{"formula": "tetragonal La₃Ga₂Ge₃", "sg": "I4cm", "xc": "r²SCAN", "R at λ = 450 nm [%]": 53, "R at λ = 550 nm [%]": 50, "R at λ = 633 nm [%]": 49, "R at λ = 650 nm [%]": 50}
{"formula": "LaAg10Zn2", "sg": "Fmmm", "xc": "r²SCAN", "R at λ = 450 nm [%]": 67, "R at λ = 550 nm [%]": 73, "R at λ = 633 nm [%]": 76, "R at λ = 650 nm [%]": 76}
{"formula": "tetragonal CaCuZnSn₂", "sg": "I4̄m2", "xc": "r²SCAN", "R at λ = 450 nm [%]": 56, "R at λ = 550 nm [%]": 48, "R at λ = 633 nm [%]": 47, "R at λ = 650 nm [%]": 46}
{"formula": "tetragonal YNiZnGe₂", "sg": "I4̄m2", "xc": "r²SCAN", "R at λ = 450 nm [%]": 45, "R at λ = 550 nm [%]": 45, "R at λ = 633 nm [%]": 49, "R at λ = 650 nm [%]": 51}
{"formula": "cubic MgCoRhAl", "sg": "F4̄3m", "xc": "r²SCAN", "R at λ = 450 nm [%]": 54, "R at λ = 550 nm [%]": 67, "R at λ = 633 nm [%]": 64, "R at λ = 650 nm [%]": 63}
{"formula": "orthorhombic Ca₄NiSn₈", "sg": "Pmm2", "xc": "r²SCAN", "R at λ = 450 nm [%]": 52, "R at λ = 550 nm [%]": 60, "R at λ = 633 nm [%]": 69, "R at λ = 650 nm [%]": 70}
{"formula": "hexagonal CaPd₆Bi₄", "sg": "P6̄m2", "xc": "r²SCAN", "R at λ = 450 nm [%]": 45, "R at λ = 550 nm [%]": 48, "R at λ = 633 nm [%]": 56, "R at λ = 650 nm [%]": 58}
{"formula": "tetragonal Sr₂Ag₃ZnGe₄", "sg": "P4̄m2", "xc": "r²SCAN", "R at λ = 450 nm [%]": 44, "R at λ = 550 nm [%]": 36, "R at λ = 633 nm [%]": 49, "R at λ = 650 nm [%]": 52}
{"formula": "orthorhombic Zr₃C", "sg": "Immm", "xc": "r²SCAN", "R at λ = 450 nm [%]": 47, "R at λ = 550 nm [%]": 45, "R at λ = 633 nm [%]": 47, "R at λ = 650 nm [%]": 47}
{"formula": "monoclinic MgAu₃Zn", "sg": "P2₁/m", "xc": "r²SCAN", "R at λ = 450 nm [%]": 65, "R at λ = 550 nm [%]": 79, "R at λ = 633 nm [%]": 82, "R at λ = 650 nm [%]": 83}
{"formula": "orthorhombic La₄P₃Se", "sg": "Cmmm", "xc": "r2SCAN+rVV10", "R at λ = 450 nm [%]": 29, "R at λ = 550 nm [%]": 30, "R at λ = 633 nm [%]": 29, "R at λ = 650 nm [%]": 29}
{"formula": "Mg2Ir2P", "sg": "P4/mbm", "xc": "r²SCAN", "R at λ = 450 nm [%]": 44, "R at λ = 550 nm [%]": 46, "R at λ = 633 nm [%]": 46, "R at λ = 650 nm [%]": 46}
{"formula": "tetragonal NiRhCu₂", "sg": "P4mm", "xc": "r²SCAN", "R at λ = 450 nm [%]": 63, "R at λ = 550 nm [%]": 70, "R at λ = 633 nm [%]": 72, "R at λ = 650 nm [%]": 72}
{"formula": "ScNb2Al", "sg": "P4/mmm", "xc": "r²SCAN", "R at λ = 450 nm [%]": 57, "R at λ = 550 nm [%]": 55, "R at λ = 633 nm [%]": 59, "R at λ = 650 nm [%]": 59}
{"formula": "monoclinic Ca₅Ag₂Sn₅", "sg": "C2/m", "xc": "r²SCAN", "R at λ = 450 nm [%]": 52, "R at λ = 550 nm [%]": 49, "R at λ = 633 nm [%]": 45, "R at λ = 650 nm [%]": 43}
{"formula": "tetragonal Ag₂TaSe₄", "sg": "P4̄2m", "xc": "r2SCAN+rVV10", "R at λ = 450 nm [%]": 28, "R at λ = 550 nm [%]": 18, "R at λ = 633 nm [%]": 16, "R at λ = 650 nm [%]": 16}